Simulation summary

r²SCAN gives K₃GeO₃(NH₂) [No. 2] a volume of the conventional unit cell of 295.0 Å³ and a number of atoms in the cell of 20.